First-principles data

[DFT (r2SCAN)] Rh5BaP2 (#71): hull distance = 15 meV/atom, E_coh per atom = 5.23 eV per atom, D(E_F) = 0.35 per eV per atom, band value of the electronic specific heat coefficient = 6.72 mJ/(mol K²), density ρ = 9.04 g/cm³
[DFT (r2SCAN)] Cr3RhP4 (Pm): hull distance = 46 meV/atom, E_coh per atom = 4.26 eV per atom, D(E_F) = 0.48 per eV per atom, band value of the electronic specific heat coefficient = 9.12 mJ/(mol K²), density ρ = 5.79 g/cm³
[DFT (r2SCAN)] La2CoNi2 (C2/m): hull distance = 85 meV/atom, E_coh per atom = 4.50 eV per atom, D(E_F) = 0.67 per eV per atom, band value of the electronic specific heat coefficient = 7.85 mJ/(mol K²), density ρ = 7.19 g/cm³
[PBEsol+DMFT at 600 K with a fixed double counting] RhV (#123), double counting: fixed, bands: pbesol, kelvin: 600: magnetic-ion PDOS normalized to the total DOS at the poorer DMFT gap edge (0 when the gap is absent or determined by a wide band) = 0.00 %, electronic heat capacity coefficient by DMFT = 7.2 mJ/(mol K²)
[DFT (r2SCAN)] SnRhBa (#129): hull distance = 32 meV/atom, E_coh per atom = 4.22 eV per atom, D(E_F) = 0.86 per eV per atom, band value of the electronic specific heat coefficient = 6.09 mJ/(mol K²), density ρ = 6.82 g/cm³, formation energy per atom including spin-orbit coupling = -0.642 eV per atom
[DFT (r2SCAN)] AlSr3Ge3 (#12): hull distance = 26 meV/atom, E_coh per atom = 3.57 eV per atom, D(E_F) = 0.22 per eV per atom, band value of the electronic specific heat coefficient = 3.64 mJ/(mol K²), density ρ = 4.46 g/cm³
[DFT (r2SCAN)] TiPt3Zn2 (P4/mmm): hull distance = 38 meV/atom, E_coh per atom = 4.89 eV per atom, D(E_F) = 0.36 per eV per atom, band value of the electronic specific heat coefficient = 5.04 mJ/(mol K²), density ρ = 14.51 g/cm³, formation energy per atom including spin-orbit coupling = -0.752 eV per atom
[DFT (r2SCAN)] ZnAuAc (#194): hull distance = 0.0 meV/atom, E_coh per atom = 3.51 eV per atom, D(E_F) = 0.67 per eV per atom, band value of the electronic specific heat coefficient = 4.74 mJ/(mol K²), density ρ = 10.65 g/cm³, formation energy per atom including spin-orbit coupling = -0.734 eV per atom
[DFT (r2SCAN)] ordered Cd0.25Zn0.75S (#215): equilibrium volume at 300 K = 21.10 Å3/atom, density at 300 K = 4.30 g/cm³, bulk modulus K_0 in the static approximation = 73 GPa, bulk modulus B at 0 K = 72 GPa, bulk modulus B at 300 K = 71 GPa, C_p(300 K) = 45.6 J/(mol K)
[DFT (r2SCAN)] MgRuSn4 (I4/mcm): hull distance = 0.0 meV/atom, E_coh per atom = 3.68 eV per atom, D(E_F) = 0.22 per eV per atom, band value of the electronic specific heat coefficient = 3.12 mJ/(mol K²), density ρ = 7.68 g/cm³, formation energy per atom including spin-orbit coupling = -0.172 eV per atom
[DFT (r2SCAN)] GaIrTiMg (#216): entropy of lattice vibrations at 50 K = 9.6 J/(mol K), entropy of lattice vibrations at 100 K = 35.2 J/(mol K), entropy of lattice vibrations at 200 K = 82.8 J/(mol K), entropy of lattice vibrations at 298 K = 117.6 J/(mol K), entropy of lattice vibrations at 600 K = 183.6 J/(mol K), entropy of lattice vibrations at 1000 K = 234.0 J/(mol K)
[DFT (r2SCAN)] PtPd2V (#123): hull distance = 21 meV/atom, E_coh per atom = 5.01 eV per atom, D(E_F) = 0.95 per eV per atom, band value of the electronic specific heat coefficient = 8.96 mJ/(mol K²), density ρ = 12.99 g/cm³, formation energy per atom including spin-orbit coupling = -0.366 eV per atom
[DFT (r2SCAN)] Zn3Ti2Zr (#123): hull distance = 26 meV/atom, E_coh per atom = 3.50 eV per atom, D(E_F) = 0.22 per eV per atom, band value of the electronic specific heat coefficient = 3.12 mJ/(mol K²), density ρ = 6.52 g/cm³
[PBEsol+DMFT] Al2Co (#225), cell parameters taken from PtAl2: coefficient of the T-linear term in the electronic heat capacity = 6.765 mJ/(mol K²)
[DFT (r2SCAN)] Ta3VW (C2/m): hull distance = 59 meV/atom, E_coh per atom = 7.35 eV per atom, D(E_F) = 0.81 per eV per atom, band value of the electronic specific heat coefficient = 9.55 mJ/(mol K²), density ρ = 15.32 g/cm³, formation energy per atom including spin-orbit coupling = -0.044 eV per atom
[DFT (r2SCAN)] Zn17Y2 (#166): entropy of lattice vibrations at 50 K = 74 J/(mol K), entropy of lattice vibrations at 100 K = 251 J/(mol K), entropy of lattice vibrations at 200 K = 522 J/(mol K), entropy of lattice vibrations at 298 K = 699 J/(mol K), entropy of lattice vibrations at 600 K = 1022 J/(mol K), entropy of lattice vibrations at 1000 K = 1264 J/(mol K)